Simulation summary

## ordered Hg0.25Zn0.75S [No. 38]
DFT-PBEsol results
calculated band gap: 1.02 eV

## CoFePd2 [No. 156]
RPA@PBEsol results
remark: doubtful: it includes the strain energy of another functional's geometry
formation energy: -0.03 eV per atom

## AlCu2FeO4 [No. 164]
PET-OMat-S (machine-learned potential) results
remark: without LO-TO splitting
highest zone-center phonon: 766 cm⁻¹

## Heusler Co2MnSn
DFT-r2SCAN results
remark: without LO-TO splitting
highest zone-center phonon: 249 cm⁻¹

## MoNZr [No. 129]
DFT-r2SCAN results
superconducting gap: 0.24 meV
gap spread: 75 %
London penetration depth: 48 nm
coherence length: 330 nm
Sommerfeld coefficient with phonon enhancement: 4.4 mJ/(K² mol of formula units)
states of both spins at Fermi level: 0.42 per eV per atom

## CoMg14O16V [No. 47]
r2SCAN+U shifted to the HSE06 gap results
calculated onset above band gap: 0.02 eV
onset of direct absorption at 10 per μm: 2.48 eV
direct absorption at 589 nm: 0.00 per μm
efficiency of an ideal solar cell 0.5 μm thick by direct absorption: 4.0 %

## ordered ZnSe0.875S0.125 [No. 216]
DFT-r2SCAN results
largest Pockels coefficient: 2.74 pm/V
largest n3r: 43.1 pm/V
largest n3r over the permittivity along the field: 4.60 pm/V
refractive index: 2.506

## La5In3O [I4/mcm]
DFT-r2SCAN results
electrons per atom (filled shells, La 5d): 1.8
band centre from the Fermi level (filled shells, La 5d): -1.78 eV
electrons per atom (filled shells, La 4f): 0.1
band centre from the Fermi level (filled shells, La 4f): -1.64 eV
electrons per atom (filled shells, In 5s): 1.2
band centre from the Fermi level (filled shells, In 5s): -5.20 eV

## CrS2Sn [No. 8]
DFT-HSE06 results
calculated band gap: 0.00 eV

## CaLaAuTe3 [P21/m]
r2SCAN + spin-orbit coupling results
valence spin splitting: 0.00 meV
valence spin splitting coefficient α: 0.00 eV Å
conduction spin splitting: 0.00 meV
conduction spin splitting coefficient α: 0.00 eV Å

## BaCaSb2Sn [No. 36]
r2SCAN+rVV10 results
bulk over shear modulus: 2.09
longitudinal sound speed: 3.22 km/s
transverse sound speed: 1.74 km/s
mean sound speed: 1.95 km/s
Debye temperature: 177 K
minimum lattice thermal conductivity: 0.35 W/(m K)

## CaCeO2Te [No. 107]
DFT-r2SCAN results
energy above hull: 24 meV/atom
cohesive energy: 5.78 eV/atom
density: 5.66 g/cm³
formation energy with spin-orbit coupling: -2.979 eV/atom

## CInTi2 [No. 160]
DFT-r2SCAN results
electrons per atom (filled shells, Ti 3d): 2.8
band centre from the Fermi level (filled shells, Ti 3d): -2.24 eV
electrons per atom (filled shells, In 5s): 1.2
band centre from the Fermi level (filled shells, In 5s): -5.47 eV
electrons per atom (filled shells, In 5p): 2.3
band centre from the Fermi level (filled shells, In 5p): -2.91 eV

## F4O2OsRb2 [No. 12], strained +0.75% in shear between [010] and [100]
DFT-PBEsol results
remark: doubtful
mean electronic relative permittivity: 2.675
long-wavelength refractive index (mean over directions): 1.635

## AsCs2Rb [No. 194]
r2SCAN+rVV10 results
mean phonon frequency (Cs): 49 cm-1
mean phonon frequency (Rb): 63 cm-1
mean phonon frequency (As): 82 cm-1

## BBiGeO5 [No. 144]
DFT-r2SCAN results
bulk modulus: 135 GPa